DFT (LDA) predicts that PbCu3O4 (space group Pc) has a total spin moment of 0.01 μB/formula unit. DFT-PBE gives Pd2ZrSn (space group Fm-3m) a total spin moment of 0.00 μB/formula unit. PBE+U predicts that Ni2 O8 Si1 Ti1 Zn2 (space group #44) (remark: another spin order may be lower) has a total spin moment of 4.00 μB/formula unit. HSE06+D3 predicts that As2 Cs1 Ga1 Li1 Na1 (space group #57) has a total spin moment of 0.00 μB/formula unit. DFT (r2SCAN) predicts that ZrTi3Sb2 (zirconium titanium antimonide) (space group #26) has a total spin moment of 0.00 μB/formula unit. DFT (r2SCAN) gives K1 La1 O5 Te1 (space group #62) a total spin moment of 0.00 μB/formula unit. r2SCAN+rVV10 predicts that K2CaSnTe4 (potassium calcium tin telluride) (space group #121) has a total spin moment of 0.00 μB/formula unit. DFT (r2SCAN) predicts that MAB phase Mo2AlB2 has a total spin moment of 0.00 μB/formula unit. DFT-PBEsol predicts that HfV3O8 (hafnium vanadium oxide) (space group #8) (remark: another spin order may be lower) has a total spin moment of 3.0 μB/formula unit. DFT-PBEsol predicts that intermetallic LaPd3Be (space group #221) has a total spin moment of 0.00 μB/formula unit. r2SCAN+U predicts that Ba4Co2Ga2O11 (barium cobalt gallium oxide) (space group #166) has a total spin moment of 0.00 μB/formula unit. M05-2X gives Cl4 Mo1 O1 Tl1 (space group #5) (remark: another spin order may be lower) a total spin moment of 1.00 μB/formula unit.